Crystal & Symmetry & Method & Result \\
\hline
Sr$_2$Au$_3$InSn$_4$ intermetallic & P-4m2 & DFT-r2SCAN & unit cell volume 257.8 Å³; number of formula units Z 1 \\
potassium nickel arsenide K$_2$NiAs$_2$ & Cmcm & DFT-r2SCAN & volume of the conventional unit cell (Z = 4) 509.8 Å³; volume per atom 25.49 Å³ \\
magnesium cadmium oxide Mg$_3$Cd$_2$O$_5$ & I4/mmm & PET-OMAD-S (machine-learned potential) & unit cell volume (20 atoms) 222.8 Å³ \\
TaV$_5$ intermetallic & P-3m1 & DFT-r2SCAN & cell volume (Z = 1) 84.89 Å³ \\
rhombohedral TlCa$_{2}$N & R-3m & DFT (LDA) & unit cell volume (hexagonal axes, 12 atoms) 256.6 Å³; volume per atom 21.38 Å³ \\
CoTeS$_2$ & R-3m & DFT-r2SCAN & cell volume V (hexagonal axes) 230.0 Å³; number of formula units Z 3 \\
lead mercury telluride Pb$_3$HgTe$_4$ & R-3m & GFN1-xTB (tight binding) & cell volume (hexagonal axes, 24 atoms) 706.2 Å³; volume per atom 29.42 Å³ \\
MoSnSSe3 & Cm & r²SCAN+rVV10 & volume of the unit cell (12 atoms) 286.5 Å³ \\